Calculated properties

[PET-OMat-S (machine-learned potential)] MgTiAgIn (space group P4mm): atomic volume = 19.4 Å^3/atom
[DFT-r2SCAN] SrAl2Si2 (space group Pnma): atomic volume = 22.2 Å^3/atom